Crystal & Symmetry & Method & Remark & Result \\
\hline
Ga$_{2}$Al$_{3}$BAs$_{6}$ & No. 8 & GFN1-xTB (tight binding) & without LO-TO splitting & highest zone-center phonon frequency 504 cm⁻¹ \\
R-3m RbHoS2(11-20) on I4/mmm Sr2TiO4(001) & - & r²SCAN+rVV10 & - & work of separation 0.81 J/m²; shortest distance across 2.16 Å; interface dipole 1.63 eV \\